First-principles data

Formula	Symmetry	Method	Result
NaAsS2	#14	r²SCAN	root-mean-square displacement of sulfur atoms along a at 298 K 0.149 angstrom; rms displacement of S along the b axis at 298 K 0.138 angstrom; 298 K rms displacement ⟨u_c²⟩^(1/2) of sulfur atoms 0.140 angstrom
LaZnAsSe	R-3m	r2SCAN+rVV10	298 K rms displacement ⟨u_c²⟩^(1/2) of selenium atoms 0.114 angstrom; 298 K rms displacement ⟨u_⊥c²⟩^(1/2) of selenium atoms 0.110 angstrom
K2TiO3	#63	r²SCAN	root-mean-square displacement of potassium atoms along a at 298 K 0.123 angstrom; rms displacement of K along the b axis at 298 K 0.118 angstrom; 298 K rms displacement ⟨u_c²⟩^(1/2) of potassium atoms 0.150 angstrom; root-mean-square displacement of titanium atoms along a at 298 K 0.094 angstrom; rms displacement of Ti along the b axis at 298 K 0.082 angstrom; 298 K rms displacement ⟨u_c²⟩^(1/2) of titanium atoms 0.074 angstrom
Sr4PBr5	C2/m	r2SCAN+rVV10	root-mean-square displacement of strontium atoms along a at 298 K 0.120 angstrom; rms displacement of Sr along the b axis at 298 K 0.112 angstrom; 298 K rms displacement ⟨u_c²⟩^(1/2) of strontium atoms 0.145 angstrom; root-mean-square displacement of phosphorus atoms along a at 298 K 0.108 angstrom; rms displacement of P along the b axis at 298 K 0.099 angstrom; 298 K rms displacement ⟨u_c²⟩^(1/2) of phosphorus atoms 0.111 angstrom